{"compound": "PrLi₃Sb₂", "space_group": "#164", "method": "r2SCAN", "onset of interband transitions [eV]": 0.89, "solar-weighted absorptance of an optically thick sample [%]": 59, "luminous transmittance of a 10 nm thick film [%]": 36, "hyperbolic window width [eV]": 0.00, "mean ε2 over 800–2500 nm (interband only, no Drude term)": 5.1}
{"compound": "In₄AgSbSe₈", "space_group": "#160", "method": "r²SCAN+rVV10", "onset of interband transitions [eV]": 1.28, "solar-weighted absorptance of an optically thick sample [%]": 68, "luminous transmittance of a 10 nm thick film [%]": 47, "hyperbolic window width [eV]": 0.00, "mean ε2 over 800–2500 nm (interband only, no Drude term)": 0.97}